CsCl-type FeSi was studied in r2SCAN, where its conventional cell volume (2 atoms) equals 20.26 Å³ and its volume per atom equals 10.13 Å³.
Within PBE, In3PAs2 [I-4m2] is found to have a conventional cell volume (Z = 2) of 340.1 Å³.